First-principles data

cubic Al2NiCu (space group Fm-3m) was studied in EAM (force field), where its unit cell volume (16 atoms) equals 218.5 Å³.
Within rev-vdW-DF2, orthorhombic ZrNBr (space group Pmmn) is found to have a unit cell volume of 129.8 Å³ and a number of formula units Z of 2.
Within GFN1-xTB (tight binding), rhombohedral Al4NPAs2 (space group R3m) is found to have a unit cell volume (hexagonal axes, 24 atoms) of 462.4 Å³.
monoclinic Ba2CaGeTe4 (space group P2/m) was studied in PBEsol, where its unit cell volume equals 279.2 Å³ and its number of formula units Z equals 1.